[r²SCAN] Sr2NiH4 (space group Pmmn): unit-cell volume (14 atoms) = 211.4 Å³